First-principles data

MACE-MPA-0 (machine-learned potential) predicts that monoclinic Cu6 Se1 Te5 [Cm] has a cell volume V (24 atoms) of 585.0 Å³.